First-principles data

- CoFe₂GeO₆ (R3, #146): r2SCAN+U volume of the unit cell (hexagonal axes) 298.5 Å³, number of formula units Z 3
- Zr₄Pt₂Pd₂AlGa₃ (Imm2, #44): DFT (PBEsol) volume of the unit cell (24 atoms) 401.0 Å³, volume per atom 16.71 Å³
- TaPtS₂Se₂ (C2/m, #12): PBE+D3(BJ) volume of the unit cell (Z = 2) 241.5 Å³, volume per atom 20.12 Å³
- Nb3MoRu2 (P4/mmm): WC volume of the unit cell (6 atoms) 95.52 Å³
- Mg₄PdZn (C2/m, #12): SevenNet-l3i5 (machine-learned potential) (remark: doubtful: it relaxed to a cell whose proportions differ from the given one's by over 8%) volume of the unit cell (Z = 2) 227.1 Å³
- tetragonal dichromium boride: DFT (r2SCAN) volume of the unit cell (12 atoms) 110.5 Å³, volume per atom 9.206 Å³
- Ge3Si (P-6m2): DFT (PBE) volume of the unit cell 182.7 Å³, number of formula units Z 2, volume per atom 22.84 Å³
- In5GaAs4Sb2 (Pmm2): DFT (LDA) volume of the unit cell (12 atoms) 346.3 Å³
- AgSbO₃ (silver antimonate) (Fd-3m, #227): DFT (r2SCAN) volume of the unit cell (Z = 16) 1088 Å³
- Sr2ScRuO6 (C2/m): DFT (PBEsol) volume of the unit cell (Z = 2) 249.4 Å³, volume per atom 12.47 Å³
- Cu6Sn5 (C2/c): OFR2 volume of the unit cell 766.0 Å³, number of atoms in the cell 44
- Ge₈S₃SeTe₄ (R-3m, #166): rev-vdW-DF2 volume of the unit cell (hexagonal axes) 1169 Å³, number of formula units Z 3
- NaRbKSb (F-43m, #216): hybrid DFT (HSE06) volume of the unit cell 618.5 Å³, number of atoms in the cell 16
- β-mercury sulfide: Stillinger-Weber (force field) volume of the unit cell (8 atoms) 201.0 Å³
- CoAgAl (I4mm, #107): MS2 volume of the unit cell 80.75 Å³, number of atoms in the cell 6
- Sc4In2C (I4/mmm): DFT (PBEsol) volume of the unit cell 291.3 Å³, number of formula units Z 2
- ZrTiSi (P4/nmm): hybrid DFT (HSE06) volume of the unit cell (Z = 2) 104.9 Å³
- HfSn₃S₆Se₂ (P3m1, #156): rev-vdW-DF2 volume of the unit cell 284.5 Å³, number of formula units Z 1
- Ca₂PdPt₃Si₄ (P-4m2, #115): DFT (r2SCAN) volume of the unit cell 173.7 Å³, number of atoms in the cell 10
- Ac₂InTe (Cmcm, #63): DFT (r2SCAN) volume of the unit cell 597.8 Å³, number of atoms in the cell 16
- VTa2NbO8 (Imm2): PET-OMat-S (machine-learned potential) volume of the unit cell 289.0 Å³, number of atoms in the cell 24
- Ag₅S₃ (Cmcm, #63): r2SCAN+rVV10 volume of the unit cell (Z = 12) 1895 Å³
- Cs2ZnF4 (I4/mmm): DFT (r2SCAN) volume of the unit cell 263.9 Å³, number of formula units Z 2
- K₃NaTeSeO₈ (P3m1, #156): r2SCAN+rVV10 volume of the unit cell (Z = 1) 225.8 Å³